Computed values

formula	space group	theory	result
Ba6Pt2Zn	C2/m	r2SCAN meta-GGA	unit cell volume (18 atoms) 807.7 Å³
Ga1 O4 V1	Pnc2	DFT-LDA	unit cell volume 114.5 Å³; number of formula units Z 2; volume per atom 9.540 Å³
Zr4Al	I4/m	DFT (PBEsol)	unit cell volume (Z = 2) 208.8 Å³; volume per atom 20.88 Å³
B6 Er1 V2	P6/mmm	DFT (PBE)	unit cell volume (Z = 1) 80.55 Å³; volume per atom 8.950 Å³
Au1 K1 S2	Cmcm	r2SCAN meta-GGA	unit cell volume 504.8 Å³; number of formula units Z 4
Al3 In1 N1 Sb3	R3m	r2SCAN meta-GGA	unit cell volume (hexagonal axes) 589.0 Å³; number of formula units Z 3
Mg1 Mn4 O12 V3	R-3	PBE+U	unit cell volume (hexagonal axes, Z = 3) 637.2 Å³; volume per atom 10.62 Å³
MgAl2ZrO6	R32	DFT-LDA	unit cell volume (hexagonal axes, 30 atoms) 273.7 Å³; volume per atom 9.124 Å³
Ni6AlB3	Cmc21	r2SCAN meta-GGA	unit cell volume 381.2 Å³; number of atoms in the cell 40
F4 K1 Mn1	Fdd2	r2SCAN meta-GGA	unit cell volume 683.5 Å³; number of formula units Z 8
chalcopyrite CuGaS2	-	PBEsol, at 300 K with vibrations, on the crystal relaxed again in that	unit cell volume 295.2 Å³; number of formula units Z 4; volume per atom 18.45 Å³
Al3 N2 P1	Cmc2_1	DFT (PBE)	unit cell volume (24 atoms) 318.6 Å³; volume per atom 13.27 Å³